Cu2Ti5S10 (P-1)
functional: DFT-r2SCAN
Cu 3d contribution to N(EF) in states per eV per Cu atom: 0.18
Ti 3d contribution to N(EF) in states per eV per Ti atom: 1.12
S 3p contribution to N(EF) in states per eV per S atom: 0.13

Cd3PbSSeTe2 (Fmmm)
functional: DFT-r2SCAN
ΔHf: -0.49 eV per atom

Rh3PtGa2 (Pmc21)
functional: DFT-r2SCAN
theoretical band-gap energy: 0.00 eV

Ba2YAlSe5 (P-1), La(Ba) center, Wyckoff position 2i (0.13, 0.48, 0.29), at the chemical potential limit that most favours the defect
functional: r²SCAN+rVV10 with HSE06 band edges
midgap formation energy: -0.41 eV

ZnIn3AsS4 (P1)
functional: DFT-PBEsol
mh* (harmonic average over directions): 0.375 m_0
modulus of rigidity (Hill average): 18.51 GPa
Hill Young's modulus EH: 46.13 GPa
Poisson's ratio (Hill): 0.246
isotropic aggregate VP: 3.485 km/s

Hf2TaMoSi2 (Pmn21)
functional: EV93
density of states within about 0.4 eV of the Fermi energy: 0.286 states/eV per atom

zinc monosulfide (ZnS) (P3m1), S(i) center, Δμ at the growth limit of lowest defect ΔHf
functional: r²SCAN with HSE06 band edges
E_form at the VBM (q = +2): 1.38 eV
E_form at the VBM (q = +1): 1.56 eV
E_form at the VBM (q = 0): 2.25 eV
E_form at the VBM (q = -1): 5.77 eV
E_form at the VBM (q = -2): 8.38 eV

BaHgGeS4 (Ama2)
functional: r²SCAN+rVV10
Ba 5p orbital occupancy per atom: 6.0
centroid of the occupied Ba 5p PDOS (E_VBM = 0): -11.84 eV
Hg 5d orbital occupancy per atom: 9.9
centroid of the occupied Hg 5d PDOS (E_VBM = 0): -6.09 eV
Ge 4s orbital occupancy per atom: 1.2
centroid of the occupied Ge 4s PDOS (E_VBM = 0): -9.99 eV

Li4Mn3V(PO4)4 (Pm)
functional: r²SCAN+U
valence band effective density of states Nv at 300 K: 5.8e+20 per cm³
E(VB) − E(VB−1) in the spin channel of the valence-band maximum: 0.03 eV
absolute energy difference between the majority- and minority-spin VBMs: 1.65 eV

Ruddlesden-Popper distrontium titanate, O(i) center
functional: r²SCAN with HSE06 band edges
(1+/0) thermodynamic transition level above the valence band edge: 0.94 eV
(1+/0) thermodynamic transition level below the conduction band edge: 2.58 eV
(0/2-) thermodynamic transition level above the valence band edge: 2.45 eV
(0/2-) thermodynamic transition level below the conduction band edge: 1.07 eV

Cu2ZnSnSeS3 (P1), S(Se) center, Δμ at the growth limit of lowest defect ΔHf
functional: r²SCAN with HSE06 band edges
midgap formation energy: -0.03 eV

BaScIn2 (P4/mmm)
functional: DFT-PBEsol
lowest optical phonon frequency at Γ (imaginary shown as negative): 75.81 cm-1